Calculations on Ca2MgSnN [P4/mmm] with DFT (r2SCAN) yield a rigidity modulus of 46.5 GPa, a Young modulus of 112 GPa, a Poisson coefficient of 0.20, a theoretical density of 3.73 g/cm3, an inverse volume compressibility of 61.2 GPa and an elastic anisotropy index Aᵁ of 0.63.

With r2SCAN+rVV10 with HSE06 band edges, we obtain for a N-on-O substitution (N<sub>O</sub>) in kermesite (Sb<sub>2</sub>OS<sub>2</sub>) (Wyckoff position 2i (0.07, 0.91, 0.07), at the chemical potential limit that most favours the defect) a formation energy ΔE<sub>f</sub> with the Fermi level at the center of the bandgap of 2.49 eV.